First-principles data

r²SCAN+rVV10 predicts that AgBiO2 (C2/m) has a unit cell volume of 287.6 Å³, a number of formula units Z of 4 and a volume per atom of 17.97 Å³.